Computed values

crystal  symmetry  theory  result
VRhGe  F-43m, cubic  DFT-r2SCAN  mass per unit volume 7.874 g/cc; ⟨d_NN⟩ 2.494 Å; length of lattice vector a 5.759 Å; avg. NN distance at the Rh site (8 neighbors) 2.494 Å
Zr2V3Ir  R-3m, rhombohedral  SevenNet-l3i5 (machine-learned potential)  min. optical phonon freq. at Γ (imag. as negative) 63.12 cm-1
BeP2O6  C2221, orthorhombic  r2SCAN shifted to the HSE06 gap  n_∞ 1.52; high-frequency dielectric constant 2.30; refractive index at 589 nm 1.53; birefringence Δn at long wavelengths 0.015; birefringence Δn at 589 nm 0.016; Abbe value 91
C20H18B2N2O12  P-1  r2SCAN + spin-orbit coupling  SOC-induced valence-band spin splitting 0.00 meV; spin-splitting coefficient α_VB 0.00 eV Å; conduction-band spin splitting 0.00 meV; spin-splitting strength α in the conduction band 0.00 eV Å